First-principles data

At the r²SCAN+rVV10 level, tetragonal AgTmTe2 (remark: 4f moments left out) shows a magnetic moment per formula unit of 0.00 μB. According to BLYP, Fe2CoCu (space group I4/mmm) has a total magnetic moment per formula unit of 6.60 μB. According to r2SCAN meta-GGA, TiSi2O6 (space group P4_2/mnm) has a net moment per formula unit of 0.00 μB. According to r²SCAN+rVV10, YGaB2O6 (space group C2) has a total magnetic moment per formula unit of 0.00 μB. According to r2SCAN meta-GGA, GaCo6Ti5 (space group Immm) has a magnetic moment of 4.90 μB per formula unit. According to vdW-DF-C09, CaCrF6 (space group Fm-3m) has a total magnetic moment per formula unit of 2.0 μB. According to r²SCAN+rVV10, CdSnN2 (space group Pna21) has a total magnetic moment of 0.00 μB/formula unit. According to r2SCAN meta-GGA, Sn8Pr4Li (space group Pmm2) (remark: 4f moments left out) has a total spin moment of 0.00 μB/formula unit. According to DFT (PBE), WCuSr2O6 (space group I4/m) (remark: doubtful; other calculations of this phase find no net moment) has a magnetic moment per formula unit of 0.95 μB. According to DFT (PBEsol), Sn4Fe2Ir2CaSr (space group C222) (remark: not the ground state) has a net magnetic moment of 3.75 μB per formula unit. According to r2SCAN meta-GGA, MoW2N5 (space group Cm) has a total magnetic moment of 0.00 μB/formula unit. According to r2SCAN meta-GGA, SnCoZnSe4 (space group I-42m) has a total magnetic moment of 0.00 μB per formula unit.